Simulation summary

| Formula | Space group | Theory | Remark | Energy difference ΔE with respect to the P213 phase [meV atom⁻¹] |
|---|---|---|---|---|
| manganese silicide | F-43m | DFT-r2SCAN | doubtful: it includes the strain energy of another functional's geometry | 1016 |